## OSn2 (I41/amd)
PBE+D3(BJ) results
unit cell volume (12 atoms): 239.6 Å³

## HMg8N6Na2P8RbTh6 (I4/mmm)
r2SCAN+rVV10 results
unit cell volume (Z = 2): 1261 Å³

## AsNNbTa (Pc)
PET-OMat-S (machine-learned potential) results
unit cell volume (8 atoms): 132.2 Å³
volume per atom: 16.53 Å³

## BaMo3Te3 (P63/m)
DFT (r2SCAN) results
unit cell volume (Z = 2): 371.5 Å³
volume per atom: 26.53 Å³

## HfLiScSe4 (Imma)
DFT-PBEsol results
unit cell volume: 658.6 Å³
number of formula units Z: 4

## AcCaCl6Tl (P-31c)
r2SCAN+rVV10 results
unit cell volume (18 atoms): 602.1 Å³
volume per atom: 33.45 Å³

## Cd7MgSi4 (P-43m)
MS-PBEl results
unit cell volume: 263.1 Å³
number of formula units Z: 1

## TiSnS4 (C2/m)
r2SCAN+rVV10 results
unit cell volume: 258.0 Å³
number of formula units Z: 2

## CoPd7 (I4/mmm)
PET-OMat-S (machine-learned potential) results
unit cell volume (Z = 2): 237.6 Å³

## AlC2O6Rb (R-3)
r2SCAN+D3(BJ) results
unit cell volume (hexagonal axes, 30 atoms): 361.0 Å³

## Br5ClCs2Sn (I4mm)
PET-OMat-S (machine-learned potential) results
unit cell volume: 703.7 Å³
number of atoms in the cell: 18

## BaGa12O19 (P63mc)
DFT (r2SCAN) results
unit cell volume (Z = 2): 672.0 Å³

## C2NiO6Zn (R-3)
PET-OMat-S (machine-learned potential) results
unit cell volume (hexagonal axes, 30 atoms): 287.0 Å³

## MoO4Sn (I41md)
hybrid DFT (HSE06) results
remark: not the ground state
unit cell volume: 280.3 Å³
number of atoms in the cell: 24
volume per atom: 11.68 Å³

## C15 HfW2 (Fd-3m)
DFT (r2SCAN) results
unit cell volume: 436.8 Å³
number of formula units Z: 8
volume per atom: 18.20 Å³

## LaO4Sr3 (I4/mmm)
DFT (r2SCAN) results
unit cell volume: 273.0 Å³
number of formula units Z: 2